Compound & Space group & System & Theory & Remark & Result \\
\hline
interface between chromium monoboride and aluminum nitride (0001) & - & - & r2SCAN with HSE06 band edges & this method failed its lab check & E$_c$ − E$_F$ at the interface 2.65 eV; E$_F$ − E$_v$ at the interface 2.96 eV \\
Al$_2$NbTa$_2$ & P4/mbm, #127 & - & r2SCAN meta-GGA & - & absolute value of the nuclear quadrupole coupling constant of niobium 8.09 MHz; Nb NQR frequency ν$_{NQR}$ (highest line) 1.35 MHz; Al-site V$_{zz}$ 1.06 ×10²¹ V/m²; η$_Q$(Al) 0.56; absolute value of the nuclear quadrupole coupling constant of aluminum 3.75 MHz; Al NQR frequency ν$_{NQR}$ (highest line) 1.07 MHz \\
Zr4AlSi & I422 & - & r2SCAN meta-GGA & - & volume-normalized absorption cross section of a small nanosphere in water (400–700 nm) 16 μm²/μm³; volume-normalized absorption cross section of a small nanosphere in water (700–1350 nm) 5.8 μm²/μm³ \\
InRb$_3$Br$_6$ & P2$_1$/c, #14 & - & r2SCAN+rVV10 shifted to the HSE06 gap & - & lowest photon energy with direct absorption coefficient α$_{dir}$ ≥ 1 μm⁻¹ 4.28 eV; calculated optical absorption onset relative to E$_g$ 0.19 eV; lowest photon energy with direct absorption coefficient α$_{dir}$ ≥ 10 μm⁻¹ 4.50 eV; α$_{direct}$ at λ = 589 nm 0.00 per μm; maximum theoretical PV efficiency for a 0.5-micrometer-thick absorber (direct absorption only) 0.0 % \\
Zr5Hg4C4 & P-3m1 & (0001) surface & r2SCAN meta-GGA & - & surface energy 0.43 J/m2 \\
ScCuGeSe$_3$ & Cmcm, #63 & - & r2SCAN shifted to the HSE06 gap & - & long-wavelength index of refraction 3.44; electronic dielectric constant 11.9; refractive index n (λ = 589 nm) 4.27; long-wavelength refractive-index anisotropy 0.486; Δn at 589 nm 1.299; lowest photon energy with direct absorption coefficient α$_{dir}$ ≥ 1 μm⁻¹ 1.45 eV \\
Bi$_2$InAu$_2$ & P6$_3$/mmc, #194 & at 6 GPa & DFT (PBEsol) & - & mean atomic volume 24.1 Å^3/atom \\
ordered MoS$_{0.5}$Te$_{1.5}$ & Pmm2, #25 & neutral S antisite on the Mo site (S$_{Mo}$) (site 1 of 4), 24-atom cell & r2SCAN+rVV10 & - & average outward breathing displacement of the defect's nearest neighbours 0.254 Å; maximum atomic displacement in the host lattice 0.573 Å \\